RuF2Br2 [Cmmm] was studied in r2SCAN+rVV10 (remark: not the ground state), where its total magnetic moment per formula unit equals 2.0 Bohr magnetons.
Ba2NiRuO6 [#194] was studied in r2SCAN, where its total magnetic moment equals 0.00 μB/formula unit.
Cu2MnInF7 [#74] was studied in r2SCAN, where its magnetic moment equals 0.00 μB per formula unit.
Within HSE06, Ca(BH4)2 [P41212] is found to have a total spin moment of 0.00 μB per formula unit.
Within PBE, Ca5Os2N6 [#139] is found to have a magnetic moment of 0.00 μB per formula unit.
Within r2SCAN+rVV10, MgXe7I8F56 [#12] is found to have a total spin moment of 0.00 μB per formula unit.
AgCu3MnTeO6 [C2] was studied in r2SCAN+U, where its total magnetic moment per formula unit equals 0.00 Bohr magnetons.
Within MS1, Fe5Pt4Pd [#47] (remark: another spin order may be lower) is found to have a net magnetic moment of 17.11 μB per formula unit.
TiMn3Pt12 [P4/mmm] was studied in r2SCAN, where its total magnetic moment equals 13.94 μB/formula unit.
Within r2SCAN, Ti2W2C3 [#166] is found to have a total magnetic moment per formula unit of 0.00 μB.
DyCu2Si2 [I4/mmm] was studied in r2SCAN (remark: 4f moments left out), where its total magnetic moment equals 0.00 μB per formula unit.
Within PBEsol, VIr2Te6 [C2/m] (remark: other calculations of this phase find no net moment) is found to have a magnetic moment of 1.30 μB per formula unit.
HfSnO4 [#38] was studied in r2SCAN, where its total magnetic moment equals 0.00 μB per formula unit.
Within r2SCAN+rVV10, PbY4Te3 [#139] is found to have a magnetic moment of 0.00 μB per formula unit.
Within r2SCAN, RbInTe [#63] is found to have a magnetic moment of 0.00 μB/formula unit.
B2 ZrCo [Pm-3m] was studied in TPSS (remark: not the ground state), where its magnetic moment per formula unit equals 0.99 μB.